Simulation summary

* ε-InSe: HSE06+D3 unit cell volume 240.5 Å³, number of formula units Z 4
* K2CdTiO4 (I-4): r2SCAN+D3(BJ)-ATM unit cell volume 271.8 Å³, number of formula units Z 2
* tetragonal TiMoRu6 (P4/mmm, #123): PET-OMAD-S (machine-learned potential) unit cell volume (Z = 1) 110.3 Å³, volume per atom 13.79 Å³
* monoclinic CaLaMgTaO6 (Pc, #7): DFT (r2SCAN) unit cell volume 246.6 Å³, number of atoms in the cell 20
* Ca2ZnNi2 (Immm): DFT (PBEsol) unit cell volume 184.3 Å³, number of formula units Z 2
* orthorhombic Cu2CrSiSe4 (Fmm2, #42): DFT (r2SCAN) unit cell volume (32 atoms) 688.3 Å³
* tetragonal Sc2BC2 (I4/mmm, #139): DFT (LDA) unit cell volume (Z = 2) 112.1 Å³
* rhombohedral Pb2Sn2S3Se (R3m, #160): DFT (LDA) unit cell volume (hexagonal axes) 585.6 Å³, number of atoms in the cell 24